Calculated properties

Crystal & Space group & Functional & Remark & Result \\
\hline
aluminum nitride & F4̄3m & r2SCAN+rVV10 & - & cell volume (8 atoms) 83.20 Å³ \\
WZrS2Se2 & P3m1 & GFN1-xTB (tight binding) & doubtful: it relaxed to a cell whose proportions differ from the given one's by over 8% & cell volume (Z = 1) 120.0 Å³; volume per atom 20.00 Å³ \\
Os₉Ir & R3m & r2SCAN meta-GGA & - & cell volume (hexagonal axes, 30 atoms) 421.5 Å³ \\
Sn2PtS6 & C2/m & r2SCAN+D3(BJ)+SOC & - & cell volume (Z = 2) 389.7 Å³; volume per atom 21.65 Å³ \\
scheelite-type ytterbium phosphate & - & r2SCAN meta-GGA & - & cell volume 251.8 Å³; number of atoms in the cell 24 \\
TbV6Ge6 & P6/mmm & DFT (PBE) & - & cell volume 203.1 Å³; number of formula units Z 1; volume per atom 15.62 Å³ \\
SrCuSb & P63/mmc & HSE06 hybrid DFT & - & cell volume (Z = 2) 158.0 Å³ \\
Ag₃TeSe₃Br & R3m & r2SCAN+rVV10 & - & cell volume (hexagonal axes) 668.2 Å³; number of formula units Z 3 \\